DFT results

At the DFT (PBEsol) level, MgNaSb (P4/nmm) shows a formation energy from the elements of -0.50 eV atom⁻¹.
At the r2SCAN+U level, In₂MnSbO₈ (Cmmm) shows a ratio of bulk to shear moduli (K/G) of 2.41, a v_l of 6.70 km s⁻¹, a sound velocity v_T (shear mode) of 3.46 km s⁻¹, a mean sound velocity v_m of 3.88 km s⁻¹, a Debye characteristic temperature of 507 K and a minimum lattice thermal conductivity κ_min of 1.5 W/(m·K).